First-principles data

Calculations on C12H8O4Pb (space group C2/c) with r2SCAN+rVV10 yield a stiffness coefficient c44 of 6.4 GPa, a stiffness coefficient c55 of 11.4 GPa, a stiffness coefficient c66 of 18.2 GPa, a stiffness coefficient c15 of 12.2 GPa, a stiffness coefficient c25 of 8.0 GPa and a stiffness coefficient c35 of -4.3 GPa.
With r²SCAN, we obtain for CaRhAuSi2 (space group I-4m2) an Im ε_inter at ħω = 3 eV of 7.8 and an Im ε_inter at ħω = 5 eV of 6.6.